DFT results

At the r²SCAN level, the (010) surface of orthorhombic BCr<sub>2</sub> (outermost layer Cr, subsurface Cr<sub>2</sub>B<sub>2</sub>) shows a μ<sub>loc</sub> (topmost Cr atoms) of 2.75 μB.
According to GGA-PBEsol, MoS<sub>6</sub>Se<sub>2</sub>Ti<sub>3</sub> in C2/m, #12 has a volume of 18.6 Å³/atom.
At the ensemble Monte Carlo (on r²SCAN's valleys corrected by HSE06) level, AgAlBe<sub>2</sub>Te<sub>4</sub> in I-4, #82 (bands: hse06, direction: fastest, kelvin: 300, field: 100, length: 50) shows a μ<sub>e</sub> along the field (Monte Carlo) of 470 cm²/(V s).
At the r²SCAN+rVV10 level, Pm-3m LaCd(111) on P63/mmc Nb2GaC(0001) shows a work of separation of 2.90 J/m^2, a shortest interatomic distance across the interface of 2.93 angstrom and a work function of the film minus that of the substrate of -1.10 eV.
According to r²SCAN, Cs<sub>2</sub>IrO<sub>12</sub>Te<sub>3</sub> in C2/m, #12 has a u<sub>rms</sub>(Cs) along a at 298 K of 0.113 angstrom, an rms displacement of Cs along the b axis at 298 K of 0.123 angstrom, a √⟨u_c²⟩ of Cs at 298 K of 0.114 angstrom, a u<sub>rms</sub>(Ir) along a at 298 K of 0.047 angstrom, an rms displacement of Ir along the b axis at 298 K of 0.057 angstrom and a √⟨u_c²⟩ of Ir at 298 K of 0.050 angstrom.
At the r²SCAN with HSE06 band edges level, a lithium-for-strontium substitution in orthorhombic HfO<sub>3</sub>Sr in Pnma, #62 shows a ZPL (e⁻ capture at q = 0) of 4.95 eV, a lattice relaxation energy for electron capture by the 0 charge state of 1.15 eV, an avg. phonon energy (e⁻ capture at q = 0) of 50 meV, a lower-bound Huang-Rhys factor for capture of an electron by the defect with charge 0 of 22.9, a classical activation energy for non-radiative electron capture by a centre of charge 0 of 3.16 eV and a luminescence peak if a centre of charge 0 captures an electron radiatively of 3.80 eV.
According to DFT-LDA, the (010) surface of CuInMgTe<sub>3</sub> in Cm, #8 (6.6 Å film) has a surface ionization potential of 5.13 eV.
According to r²SCAN with HSE06 band edges, Sb on Ge's site in Be2SnGeAs4 in I-4 (in the growth that favours it most) has a formation energy (E<sub>F</sub> = E<sub>g</sub>/2) of 0.83 eV.
At the Boltzmann equation in r²SCAN level, Bi<sub>2</sub>LaLi<sub>3</sub>O<sub>12</sub>Te<sub>2</sub> in I4<sub>1</sub>/acd, #142 (temperature: 300) shows an average κ<sub>L</sub> at room temperature (BTE, r2SCAN) of 0.96 W/(m·K), a lowest directional κ<sub>L</sub> at room temperature (r2SCAN, phonon BTE) of 0.93 W/(m·K), a max/min LTC anisotropy at room temperature (DFT-r2SCAN + BTE) of 1.10, a mean phonon Γ/ω (r2SCAN, 300 K) of 7.9 % and a wave-like tunneling fraction of the lattice thermal conductivity at room temperature calculated with r2SCAN of 73 %.
At the r²SCAN+rVV10 level, Al<sub>2</sub>La<sub>5</sub>Te<sub>2</sub> in Cmce, #64 shows a bulk elastic modulus of 50 GPa.
At the r²SCAN level, Ca2Pd2Bi in Fdd2 shows a volume of 23.9 Å³/atom.
According to r²SCAN, Nb5Mo3 in P4/mmm has a perceptual lightness L* of 82, an a* coordinate in CIELAB color space of 1, a yellowness (b*) of 0.00 and a CIELAB chroma C* of 1.
According to r²SCAN, CdMgO<sub>2</sub> in I-42d, #122 has a principal component of the electric field gradient at the magnesium site of -0.32 ×10²¹ V/m², a Mg-site field-gradient asymmetry parameter of 0.00, a magnitude of C<sub>Q</sub>(Mg) of 1.53 MHz, a max. NQR freq. (Mg) of 0.459 MHz, a principal component of the electric field gradient at the cadmium site of 4.20 ×10²¹ V/m² and a Cd-site field-gradient asymmetry parameter of 0.00.
At the r²SCAN level, Sc8Zr2ZnHg in I4/mmm (+2% uniaxial strain along [110]) shows an electronic DOS in a window of about ±0.4 eV centered on the Fermi energy of 1.291 states/eV per atom, an elastic strain energy of 1.763 meV/atom and an applied uniaxial stress (σ > 0 for tension) of 1.337 GPa.
According to GGA-PBEsol, Hf<sub>3</sub>O<sub>8</sub>Zr in I-42m, #121 (+2% biaxial strain in the (001) plane, other dimensions held) (remark: without LO-TO splitting) has an ω<sub>max</sub>(Γ) of 667 cm-1.
At the PET-MAD-S 1.6 (machine-learned potential) level, AuIn3As2S2 in P-4m2 (remark: without LO-TO splitting) shows an ω<sub>max</sub>(Γ) of 285 cm-1.